DFT-r2SCAN predicts that Ba3Rh4Ga4 (space group I-43m, No. 217) has a volume of 22 Å³ per atom.

r²SCAN+U predicts that KNi4(PO4)3 (space group Pnnm) has an electron density of states mass of 6.1 m_e, an effective density of conduction states at 300 K of 3.7e+20 per cm³, a distance to the next conduction band of its spin of 0.00 eV, a distance to the conduction bottom of the other spin of 0.29 eV, a hole mass of 2.6 m_e and a hole density of states mass of 3.4 m_e.

DFT-r2SCAN predicts that KMgNiIO6 (space group P312, No. 149) has an energy above hull of 11 meV/atom, a cohesive energy of 3.92 eV/atom, a density of 3.79 g/cm³ and a formation energy with spin-orbit coupling of -1.364 eV/atom.

r²SCAN+rVV10 gives Cr2RuS5 (space group P-1, No. 2) a calculated band gap of 0.4 eV.

DFT-r2SCAN predicts that Sr4YSc7O16 (space group Pm) has a volume of 13 Å³ per atom.

optPBE-vdW predicts that RbLiCdTe2 (space group I-4m2, No. 119) has a mean electron mass of 0.16 electron masses.

r²SCAN+rVV10 gives palladium dioxide (space group R-3m, No. 166) (for T = 600 K) a median free path (heat carriers) of 95 nm, a median speed (heat carriers) of 4.7 km/s and a median lifetime (heat carriers) of 15 ps.

DFT-r2SCAN predicts that SrBiO(BO3) (space group C2/m, No. 12) has an electrons per atom (filled shells, Bi 6s) of 1.7, a band centre from the valence band top (filled shells, Bi 6s) of -8.11 eV, an electrons per atom (filled shells, Bi 6p) of 1.5, a band centre from the valence band top (filled shells, Bi 6p) of -3.03 eV, an electrons per atom (filled shells, B 2p) of 1.0 and a band centre from the valence band top (filled shells, B 2p) of -4.47 eV.

AMSET without the carriers' screening of phonons (r²SCAN's bands fitted to HSE06's, with spin-orbit coupling) gives CsHgScTe3 (space group Cmcm) (temperature: 300, bands: hse06, carriers: holes, doping: 19) a mobility of holes at 300 K by AMSET of 38 cm²/(V s), a mobility of holes at 300 K by AMSET along the second-best axis of 45 cm²/(V s), a share of polar phonons in the pure crystal's scattering of holes at 300 K of 99 %, a rate at which polar phonons scatter holes in the pure crystal at 300 K of 147.8 per ps, a mobility with 10¹⁹ holes per cm³ at 300 K by AMSET of 31 cm²/(V s) and a conductivity with 10¹⁹ holes per cm³ at 300 K by AMSET of 50 S/cm.

DFT-r2SCAN gives Y2IrSn4 (space group Amm2, No. 38) a reflectance (450 nm) of 51 %, a reflectance (550 nm) of 51 %, a reflectance (633 nm) of 51 % and a reflectance (650 nm) of 50 %.

DFT-r2SCAN gives CaYNi4 (space group F-43m, No. 216) an interband ε2 (3 eV) of 11 and an interband ε2 (5 eV) of 6.2.

MGGAC predicts that a nitrogen-on-oxygen substitution in TeOF2 (space group Pca2_1, No. 29) (x_N = 25%) has a net spin moment of the cell of 1.019 μB and a largest spin moment on one atom of 0.632 μB.

SevenNet-l3i5 (machine-learned potential) gives Sn2PbSi (space group P-6m2) (on the lattice of Sn2GeSi) (remark: without LO-TO splitting) a top optical phonon of 415 cm⁻¹.

r²SCAN+SOC predicts that electrons in C10H8AgClN2 (space group C2/c) (remark: The undoped crystal's own electrons and holes change the coefficient by 10 μV/K or more up to 10¹⁸ per cm³ at 900 K, and the second set's often at heavier doping and lower temperature too. Those values hang on the gap, and on giving electrons and holes the same relaxation time. r2SCAN usually makes a gap too narrow. HSE06 gives these bands a gap of 2.67 eV; The electrons are so heavy that they may hop rather than move in bands, which the calculation assumes) has a Seebeck coefficient at 900 K (doping 1e+18 per cm³) of -727 μV/K, a Seebeck coefficient at 900 K (doping 1e+19 per cm³) of -597 μV/K, a Seebeck coefficient at 900 K (doping 1e+20 per cm³) of -399 μV/K and a Seebeck coefficient at 900 K (doping 1e+21 per cm³) of -194 μV/K.

DFT-r2SCAN predicts that LuGa(BO3)2 (space group R-3, No. 148) has an energy above hull of 4 meV/atom, a cohesive energy of 6.49 eV/atom and a density of 6.11 g/cm³.

r²SCAN+U+rVV10 predicts that nickel tetrafluoride (space group C2/m, No. 12) has a net moment of 0.4 μB per atom.

r²SCAN+rVV10 gives the AgTaF6(001)/B(01-12) interface a work of separation of 1.34 J/m², a shortest distance across of 1.45 Å and an interface dipole of -0.64 eV.

r²SCAN+SOC predicts that hole transport in elpasolite Cs2NaErF6 (remark: The holes are so heavy that they may hop rather than move in bands, which the calculation assumes) has a Seebeck coefficient at 600 K (doping 1e+18 per cm³) of 920 μV/K, a Seebeck coefficient at 600 K (doping 1e+19 per cm³) of 722 μV/K, a Seebeck coefficient at 600 K (doping 1e+20 per cm³) of 523 μV/K and a Seebeck coefficient at 600 K (doping 1e+21 per cm³) of 325 μV/K.

DFT-HSE06 gives BaAg2Te2 (space group I4/mmm, No. 139) a calculated least direct gap of 1.48 eV, a calculated band gap with spin-orbit coupling of 1.26 eV and a calculated least direct gap with spin-orbit coupling of 1.26 eV.

DFT-r2SCAN predicts that niobium pentabromide (space group P-1, No. 2) has a calculated least direct gap of 1.90 eV.

DFT-r2SCAN predicts that YScAu (space group P-62m, No. 189) has an interband ε2 (3 eV) of 8.9 and an interband ε2 (5 eV) of 4.7.

DFT-r2SCAN predicts that BeCdSi2P4 (space group I-4, No. 82) (remark: signs depend on the cell's orientation) has a piezoelectric strain coefficient (d14) of 0.7 pC/N, a piezoelectric strain coefficient (d15) of -0.4 pC/N, a piezoelectric strain coefficient (d31) of 0.2 pC/N and a piezoelectric strain coefficient (d36) of 1.3 pC/N.

DFT-r2SCAN predicts that Ba2AgInO4 (space group P4/mmm, No. 123) has a mean Bader charge (Ag) of 0.29 e, a mean Bader charge (Ba) of 1.54 e, a mean Bader charge (In) of 1.96 e and a mean Bader charge (O) of -1.34 e.

DFT-r2SCAN gives TlAgSnF6 (space group P312, No. 149) a calculated least direct gap with spin-orbit coupling of 3.10 eV.

r²SCAN with HSE06 band edges predicts that Cl on O's site in BaIn2O4 (space group P21/c) (site 4e at 0.09 0.69 0.45, in the growth that favours it most) (remark: further charges may be stable) has a formation energy with Fermi level at valence band top (charge 0) of 2.22 eV.

DFT-r2SCAN predicts that a zinc sulphide(10-10) slab (space group P3m1, No. 156) (terminated by Zn2S2 (out of Zn3S3), with Zn3S3 beneath, from the bulk band edges) has a surface ionization energy of 6.4 eV. In experiments on ZnS (phase not stated), the surface ionisation energy is 7.5 eV (photothreshold).

DFT-r2SCAN predicts that NiSn2 (space group P-1, No. 2) has an electrons per atom (filled shells, Ni 3d) of 8.9, a band centre from the Fermi level (filled shells, Ni 3d) of -2.09 eV, an electrons per atom (filled shells, Sn 5s) of 1.6, a band centre from the Fermi level (filled shells, Sn 5s) of -7.16 eV, an electrons per atom (filled shells, Sn 5p) of 2.5 and a band centre from the Fermi level (filled shells, Sn 5p) of -3.55 eV.

DFT-r2SCAN predicts that Mg2Rh2Ge (space group Immm, No. 71) has a width of hyperbolic range of 0.00 eV and a mean interband ε2 from 800 to 2500 nm of 12.

DFT-r2SCAN gives an ordered Sr0.75Ca0.25B2O4(101) slab (space group P2, No. 3) a surface energy of 0.7 J/m².

r²SCAN with HSE06 band edges gives a lanthanum-on-strontium substitution in double perovskite Sr2SmSbO6 (Δμ at the growth limit of lowest defect ΔHf) a formation energy with Fermi level at valence band top (charge +1) of -2.99 eV and a formation energy with Fermi level at valence band top (charge -1) of 6.58 eV.

r²SCAN+rVV10 shifted to the HSE06 gap predicts that CaAuScTe3 (space group P2_1/m, No. 11) has a refractive index at long wavelengths of 3.40, an electronic permittivity of 11.5, a refractive index at 589 nm of 4.03, a birefringence at long wavelengths of 0.335, a birefringence at 589 nm of 0.266 and an onset of direct absorption at 1 per μm of 0.63 eV.

r²SCAN+rVV10 gives NbPtTe5 (space group Cmcm, No. 63) a resistivity times mean free path along worst axis of 270 ×10⁻¹⁶ Ω m².